According to LDA, Mg3Zn5O8 [#38] has a conventional cell volume (32 atoms) of 366.6 Å³ and a volume per atom of 11.45 Å³.
At the PET-OMAD-S (machine-learned potential) level, Ga3Al3PSb5 [#156] shows a volume of the unit cell (Z = 1) of 328.4 Å³.
At the r²SCAN level, Y2Zn3Sn3 [Pmmm] shows a unit cell volume of 174.5 Å³ and a number of formula units Z of 1.
According to r²SCAN, CoAg [#166] has a conventional cell volume (hexagonal axes, 6 atoms) of 86.23 Å³.